{"compound": "CaLa2O2", "space_group": "#139", "method": "r2SCAN+rVV10", "unscreened free-carrier plasma energy ħω_p [eV]": 2.72, "minimum unscreened plasma energy over polarizations [eV]": 1.60, "lowest bulk plasmon energy [eV]": 2.25, "width Δ(ħω) of the transparency band above the plasmon [eV]": 0.00, "negative of the ratio of the real to the imaginary part of the permittivity at 633 nm": 0.35, "fraction of incident sunlight absorbed by an opaque specimen [%]": 58}
{"compound": "Ag2Te2Se3", "space_group": "P-1", "method": "r2SCAN+rVV10", "unscreened free-carrier plasma energy ħω_p [eV]": 3.34, "minimum unscreened plasma energy over polarizations [eV]": 1.69, "lowest bulk plasmon energy [eV]": 15.81, "negative of the ratio of the real to the imaginary part of the permittivity at 633 nm": 0.34, "fraction of incident sunlight absorbed by an opaque specimen [%]": 46}
{"compound": "La2Mg4IrAg", "space_group": "#38", "method": "DFT-r2SCAN", "unscreened free-carrier plasma energy ħω_p [eV]": 2.91, "minimum unscreened plasma energy over polarizations [eV]": 1.88, "lowest bulk plasmon energy [eV]": 11.26, "negative of the ratio of the real to the imaginary part of the permittivity at 633 nm": 0.27, "fraction of incident sunlight absorbed by an opaque specimen [%]": 40, "visible transmittance T_vis at a film thickness of 10 nm [%]": 25}
{"compound": "Mg4NiIn", "space_group": "#71", "method": "DFT-r2SCAN", "unscreened free-carrier plasma energy ħω_p [eV]": 4.53, "minimum unscreened plasma energy over polarizations [eV]": 4.02, "lowest bulk plasmon energy [eV]": 11.64, "negative of the ratio of the real to the imaginary part of the permittivity at 633 nm": 0.79, "fraction of incident sunlight absorbed by an opaque specimen [%]": 26, "visible transmittance T_vis at a film thickness of 10 nm [%]": 16}
{"compound": "Pd2Pt3Cu", "space_group": "C2/c", "method": "DFT-r2SCAN", "unscreened free-carrier plasma energy ħω_p [eV]": 4.47, "minimum unscreened plasma energy over polarizations [eV]": 3.71, "negative of the ratio of the real to the imaginary part of the permittivity at 633 nm": 1.0, "fraction of incident sunlight absorbed by an opaque specimen [%]": 22, "visible transmittance T_vis at a film thickness of 10 nm [%]": 20, "width of the energy range where the principal components of Re ε differ in sign [eV]": 0.00}
{"compound": "SrCa2AuN", "space_group": "#123", "method": "DFT-r2SCAN", "unscreened free-carrier plasma energy ħω_p [eV]": 3.34, "lowest bulk plasmon energy [eV]": 6.42, "fraction of incident sunlight absorbed by an opaque specimen [%]": 55, "visible transmittance T_vis at a film thickness of 10 nm [%]": 73, "width of the energy range where the principal components of Re ε differ in sign [eV]": 0.00, "average interband contribution to Im(ε) in the 800–2500 nm range": 13}
{"compound": "Ir3PtB3", "space_group": "R-3", "method": "DFT-r2SCAN", "unscreened free-carrier plasma energy ħω_p [eV]": 3.47, "minimum unscreened plasma energy over polarizations [eV]": 2.33, "negative of the ratio of the real to the imaginary part of the permittivity at 633 nm": 0.16, "fraction of incident sunlight absorbed by an opaque specimen [%]": 40, "visible transmittance T_vis at a film thickness of 10 nm [%]": 25, "width of the energy range where the principal components of Re ε differ in sign [eV]": 0.00}
{"compound": "Sc8P3NS3", "space_group": "R-3m", "method": "DFT-r2SCAN", "unscreened free-carrier plasma energy ħω_p [eV]": 2.96, "minimum unscreened plasma energy over polarizations [eV]": 2.74, "lowest bulk plasmon energy [eV]": 18.07, "fraction of incident sunlight absorbed by an opaque specimen [%]": 57, "visible transmittance T_vis at a film thickness of 10 nm [%]": 57, "width of the energy range where the principal components of Re ε differ in sign [eV]": 0.00}
{"compound": "Cu5Si", "space_group": "#38", "method": "DFT-r2SCAN", "unscreened free-carrier plasma energy ħω_p [eV]": 6.61, "minimum unscreened plasma energy over polarizations [eV]": 6.27, "lowest bulk plasmon energy [eV]": 15.90, "negative of the ratio of the real to the imaginary part of the permittivity at 633 nm": 0.78, "fraction of incident sunlight absorbed by an opaque specimen [%]": 27, "visible transmittance T_vis at a film thickness of 10 nm [%]": 25}
{"compound": "ZrAl2Ge", "space_group": "I4/mmm", "method": "DFT-r2SCAN", "unscreened free-carrier plasma energy ħω_p [eV]": 4.57, "minimum unscreened plasma energy over polarizations [eV]": 4.20, "lowest bulk plasmon energy [eV]": 17.03, "fraction of incident sunlight absorbed by an opaque specimen [%]": 42, "visible transmittance T_vis at a film thickness of 10 nm [%]": 13, "width of the energy range where the principal components of Re ε differ in sign [eV]": 0.00}
{"compound": "V5Ge2As", "space_group": "#140", "method": "DFT-r2SCAN", "unscreened free-carrier plasma energy ħω_p [eV]": 3.72, "minimum unscreened plasma energy over polarizations [eV]": 3.48, "lowest bulk plasmon energy [eV]": 20.65, "fraction of incident sunlight absorbed by an opaque specimen [%]": 42, "visible transmittance T_vis at a film thickness of 10 nm [%]": 22, "width of the energy range where the principal components of Re ε differ in sign [eV]": 0.00}
{"compound": "La8Mg2In", "space_group": "C2/m", "method": "DFT-r2SCAN", "unscreened free-carrier plasma energy ħω_p [eV]": 2.33, "minimum unscreened plasma energy over polarizations [eV]": 2.05, "lowest bulk plasmon energy [eV]": 10.35, "negative of the ratio of the real to the imaginary part of the permittivity at 633 nm": 0.50, "fraction of incident sunlight absorbed by an opaque specimen [%]": 33, "visible transmittance T_vis at a film thickness of 10 nm [%]": 22}
{"compound": "La2Pt3GaAl4", "space_group": "#115", "method": "DFT-r2SCAN", "unscreened free-carrier plasma energy ħω_p [eV]": 4.24, "minimum unscreened plasma energy over polarizations [eV]": 2.51, "lowest bulk plasmon energy [eV]": 14.15, "negative of the ratio of the real to the imaginary part of the permittivity at 633 nm": 0.58, "fraction of incident sunlight absorbed by an opaque specimen [%]": 39, "visible transmittance T_vis at a film thickness of 10 nm [%]": 33}
{"compound": "Ca2Ir12P7", "space_group": "#147", "method": "DFT-r2SCAN", "unscreened free-carrier plasma energy ħω_p [eV]": 2.28, "minimum unscreened plasma energy over polarizations [eV]": 2.09, "lowest bulk plasmon energy [eV]": 21.79, "fraction of incident sunlight absorbed by an opaque specimen [%]": 50, "visible transmittance T_vis at a film thickness of 10 nm [%]": 23, "width of the energy range where the principal components of Re ε differ in sign [eV]": 0.00}
{"compound": "Sr3Cu4Zn2", "space_group": "#12", "method": "DFT-r2SCAN", "unscreened free-carrier plasma energy ħω_p [eV]": 3.96, "minimum unscreened plasma energy over polarizations [eV]": 2.56, "lowest bulk plasmon energy [eV]": 7.57, "negative of the ratio of the real to the imaginary part of the permittivity at 633 nm": 1.1, "fraction of incident sunlight absorbed by an opaque specimen [%]": 31, "visible transmittance T_vis at a film thickness of 10 nm [%]": 44}
{"compound": "Ir2InGa", "space_group": "#123", "method": "DFT-r2SCAN", "unscreened free-carrier plasma energy ħω_p [eV]": 6.33, "minimum unscreened plasma energy over polarizations [eV]": 5.90, "lowest bulk plasmon energy [eV]": 18.28, "fraction of incident sunlight absorbed by an opaque specimen [%]": 43, "visible transmittance T_vis at a film thickness of 10 nm [%]": 35, "width of the energy range where the principal components of Re ε differ in sign [eV]": 0.00}
{"compound": "SnVSe2", "space_group": "#187", "method": "DFT-r2SCAN", "unscreened free-carrier plasma energy ħω_p [eV]": 3.94, "lowest bulk plasmon energy [eV]": 7.19, "fraction of incident sunlight absorbed by an opaque specimen [%]": 48, "visible transmittance T_vis at a film thickness of 10 nm [%]": 35, "average interband contribution to Im(ε) in the 800–2500 nm range": 18}
{"compound": "Sr2Rh3AgBi4", "space_group": "#115", "method": "r2SCAN+rVV10", "unscreened free-carrier plasma energy ħω_p [eV]": 3.97, "minimum unscreened plasma energy over polarizations [eV]": 2.97, "lowest bulk plasmon energy [eV]": 13.12, "negative of the ratio of the real to the imaginary part of the permittivity at 633 nm": 0.37, "fraction of incident sunlight absorbed by an opaque specimen [%]": 44, "visible transmittance T_vis at a film thickness of 10 nm [%]": 48}
{"compound": "FeCo7", "space_group": "Cmmm", "method": "DFT-r2SCAN", "unscreened free-carrier plasma energy ħω_p [eV]": 7.09, "minimum unscreened plasma energy over polarizations [eV]": 6.89, "lowest bulk plasmon energy [eV]": 12.07, "negative of the ratio of the real to the imaginary part of the permittivity at 633 nm": 0.36, "fraction of incident sunlight absorbed by an opaque specimen [%]": 31, "visible transmittance T_vis at a film thickness of 10 nm [%]": 21}
{"compound": "Co3Ge7", "space_group": "#229", "method": "DFT-r2SCAN", "unscreened free-carrier plasma energy ħω_p [eV]": 1.71, "lowest bulk plasmon energy [eV]": 19.18, "fraction of incident sunlight absorbed by an opaque specimen [%]": 43, "visible transmittance T_vis at a film thickness of 10 nm [%]": 12, "average interband contribution to Im(ε) in the 800–2500 nm range": 34}
{"compound": "BaCaMg2In2", "space_group": "P-3m1", "method": "DFT-r2SCAN", "unscreened free-carrier plasma energy ħω_p [eV]": 3.13, "minimum unscreened plasma energy over polarizations [eV]": 2.81, "lowest bulk plasmon energy [eV]": 10.18, "negative of the ratio of the real to the imaginary part of the permittivity at 633 nm": 0.03, "fraction of incident sunlight absorbed by an opaque specimen [%]": 46, "visible transmittance T_vis at a film thickness of 10 nm [%]": 30}
{"compound": "NbCrMn4", "space_group": "#216", "method": "DFT-r2SCAN", "unscreened free-carrier plasma energy ħω_p [eV]": 1.97, "lowest bulk plasmon energy [eV]": 16.19, "fraction of incident sunlight absorbed by an opaque specimen [%]": 39, "visible transmittance T_vis at a film thickness of 10 nm [%]": 17, "average interband contribution to Im(ε) in the 800–2500 nm range": 55}
{"compound": "ScRh2P2", "space_group": "#139", "method": "DFT-r2SCAN", "unscreened free-carrier plasma energy ħω_p [eV]": 4.28, "minimum unscreened plasma energy over polarizations [eV]": 2.95, "lowest bulk plasmon energy [eV]": 6.39, "fraction of incident sunlight absorbed by an opaque specimen [%]": 44, "visible transmittance T_vis at a film thickness of 10 nm [%]": 26, "width of the energy range where the principal components of Re ε differ in sign [eV]": 0.00}
{"compound": "MoRuZn", "space_group": "#107", "method": "DFT-r2SCAN", "unscreened free-carrier plasma energy ħω_p [eV]": 4.22, "minimum unscreened plasma energy over polarizations [eV]": 3.37, "lowest bulk plasmon energy [eV]": 14.51, "fraction of incident sunlight absorbed by an opaque specimen [%]": 42, "visible transmittance T_vis at a film thickness of 10 nm [%]": 18, "width of the energy range where the principal components of Re ε differ in sign [eV]": 0.00}